Simulation summary

r2SCAN+rVV10 run on VS3 in No. 11 finished: calculated minimum direct band gap = 0.77 eV
r2SCAN meta-GGA run on cubic yttrium oxide fluoride in No. 216 (remark: signs depend on the cell's orientation) finished: ionic contribution to the Pockels coefficient r41 = -4.62 pm/V
rVV10 run on tungsten(IV) sulfide in No. 166 finished: electronic DOS in a window of about ±0.2 eV centered on the Fermi energy = 0.427 states/eV per atom, avg. Fermi velocity v_F = 4.333 10⁵ m/s, G_H = 35.95 GPa, VRH Young's modulus = 87.28 GPa, elastic tensor component C11 = 165.5 GPa, elastic tensor component C12 = 5.26 GPa [experimental value: WS2 (P63/mmc): Young's modulus 302.4 GPa (monolayer)]
MS2 run on Nb5Ir in No. 65 (remark: doubtful: it includes the strain energy of another functional's geometry) finished: formation energy = -0.3 eV/atom